Calculated properties

[r²SCAN+U] Ca8Ni15SiO24(O2)8 (space group Pm): formation enthalpy = -1.45 eV atom⁻¹
[r²SCAN+rVV10 shifted to the HSE06 gap] C₉H₁₂OS₅ (space group P1̄, no. 2): direct-transition absorption onset at α = 1 × 10⁴ cm⁻¹ = 3.01 eV, calculated offset of the absorption onset above the band gap = 0.05 eV, direct-transition absorption onset at α = 10 × 10⁴ cm⁻¹ = 3.25 eV, direct optical absorption coefficient α at λ = 589 nm = 0.00 per μm, theoretical maximum power conversion efficiency of a 0.5 μm thick solar cell from direct absorption = 4.4 %
[hybrid DFT (HSE06)] CuAsO₂ (space group C2, no. 5): calculated lowest direct bandgap = 3.51 eV, calculated band gap including spin-orbit coupling = 3.25 eV
[DFT (r2SCAN)] Sr2MgPd4Sb3 (space group P-4m2): average volume per atom = 22.8 A^3/atom